First-principles data

PBEsol+DMFT at 600 K, paramagnetic predicts that BaSrYCu4O8 in Amm2 has a DMFT mass renormalization of 3.36, a coefficient of the T-linear electronic heat capacity per formula unit in DMFT of 28.0 mJ/(mol K²), a largest equal-time local moment ⟨m_z²⟩^(1/2) from dynamical mean-field theory (DMFT) of 0.90 μB, a largest long-time local moment (z component, paramagnetic DMFT) of 0.49 μB and a DMFT-calculated electronic gap of the paramagnet of 0.0 eV.
PBEsol+DMFT at 600 K, paramagnetic gives LiV2N3 in Cmcm a DMFT mass renormalization of 1.29, a coefficient of the T-linear electronic heat capacity per formula unit in DMFT of 11.8 mJ/(mol K²), an instantaneous local moment from dynamical mean-field theory of 1.646 μB, a long-lived local magnetic moment (DMFT) of 0.22 μB and a DMFT-calculated electronic gap of the paramagnet of 0.0 eV.
PBEsol+DMFT at 600 K, paramagnetic gives Ba2TaO4 in I4/mmm a DMFT mass renormalization of 1.24, a coefficient of the T-linear electronic heat capacity per formula unit in DMFT of 7.2 mJ/(mol K²), an instantaneous local moment from dynamical mean-field theory of 1.423 μB, a long-lived local magnetic moment (DMFT) of 0.23 μB and a DMFT-calculated electronic gap of the paramagnet of 0.0 eV.